Simulation summary

| Compound | Symmetry | Method | Remark | Result |
|---|---|---|---|---|
| Ag$_3$AuRu$_2$(SO$_4$)$_6$ | #12 | r2SCAN meta-GGA | the magnetic order is undecided | net moment per formula unit 4.00 μB |
| Zr$_4$Co | #139 | r2SCAN meta-GGA | - | total spin moment 0.00 μB/formula unit |
| Sn2SeS | Pmc21 | r²SCAN+rVV10 | - | magnetic moment per formula unit 0.00 μB |
| AgFe2IO6 | R3 | LDA+U | - | net magnetic moment 0.00 μB/formula unit |
| lead fluoride | #129 | PBE0 | - | total magnetic moment per formula unit 0.00 μB |
| Y3FeO6 | Amm2 | r2SCAN meta-GGA | - | magnetic moment 0.00 μB/formula unit |
| α-aluminum fluoride | - | r²SCAN+rVV10 | - | magnetic moment 0.00 μB/formula unit |
| MgZr2Te4 | P-1 | r2SCAN meta-GGA | - | total magnetic moment per formula unit 0.00 μB |
| Nb3Pd | Cmmm | r2SCAN meta-GGA | - | magnetic moment per formula unit 0.00 μB |
| TmZrPd$_4$Sn$_2$ | #166 | DFT (PBE) | 4f moments left out | total spin moment 0.00 μB/formula unit |
| Hf$_3$V$_4$N$_8$ | #194 | r2SCAN meta-GGA | - | net magnetic moment 0.00 μB/formula unit |
| Fe3C | P6322 | r2SCAN meta-GGA | - | total spin moment 6.98 μB/formula unit |